Simulation summary

MnPt6Zn5 (Cmmm) / DFT (r2SCAN) / mean Bader basin volume (Mn) 9.8 Å³ / mean Bader basin volume (Pt) 18.4 Å³ / mean Bader basin volume (Zn) 10.2 Å³
La6AgTe5 (C2/m) / r2SCAN+rVV10 / mean Bader basin volume (Ag) 39.1 Å³ / mean Bader basin volume (La) 24.9 Å³ / mean Bader basin volume (Te) 42.2 Å³
Ag5Co3F12 (P-62m) / r2SCAN+U / mean Bader basin volume (Ag) 17.7 Å³ / mean Bader basin volume (Co) 8.7 Å³ / mean Bader basin volume (F) 12.4 Å³
AsSe2 (C2) / r2SCAN+rVV10 / mean Bader basin volume (As) 21.8 Å³ / mean Bader basin volume (Se) 28.8 Å³